## ZrSr₂BaO₅ (Immm, No. 71)
DFT (r2SCAN) results
unit-cell volume: 298.4 Å³
number of formula units Z: 2
volume per atom: 16.58 Å³

## Co (Fm-3m, No. 225)
DFT-LDA results
unit-cell volume: 40.44 Å³
number of atoms in the cell: 4